DFT results

r2SCAN+rVV10 gives RhAsSe in #33 a cell volume per atom of 18 Å3/atom.